DFT results

rhombohedral ordered Sn0.4Ge0.6Se0.2Te0.8 (R3m), (11-20) plane strained biaxially by -2.4% / r²SCAN+rVV10 / wavenumber of the lowest-lying optical phonon at the Brillouin zone centre (negative if imaginary): 31.78 cm⁻¹
trigonal LaIrBiO6 (P312) / r²SCAN / wavenumber of the lowest-lying optical phonon at the Brillouin zone centre (negative if imaginary): 76.70 cm⁻¹
monoclinic Sr2Sc2O5 (C2/m) / PET-OMat-S (machine-learned potential) / wavenumber of the lowest-lying optical phonon at the Brillouin zone centre (negative if imaginary): 104.3 cm⁻¹ / direction-averaged lattice contribution to the thermal conductivity at 300 K: 3.688 W/mK / directionally averaged lattice thermal conductivity at 300 K without isotope scattering: 3.690 W/mK
hexagonal ScRbO2 (P63/mmc) / PBEsol+U / wavenumber of the lowest-lying optical phonon at the Brillouin zone centre (negative if imaginary): -107.8 cm⁻¹
CaAlGa3O7 (P1), +2% uniaxial strain along [010] / HSE06 / wavenumber of the lowest-lying optical phonon at the Brillouin zone centre (negative if imaginary): 89.80 cm⁻¹
C16H22Br6F2As2Sn (P-1) / PET-MAD-S 1.6+D3(BJ) (machine-learned potential) / wavenumber of the lowest-lying optical phonon at the Brillouin zone centre (negative if imaginary): 27.79 cm⁻¹
alpha-cristobalite SiO2 (P41212), +1% biaxial strain in the (100) plane / r²SCAN / wavenumber of the lowest-lying optical phonon at the Brillouin zone centre (negative if imaginary): 48.36 cm⁻¹
NbVAu2 (P4/mmm), +0.75% biaxial strain in the (110) plane / HSE03 / wavenumber of the lowest-lying optical phonon at the Brillouin zone centre (negative if imaginary): 70.10 cm⁻¹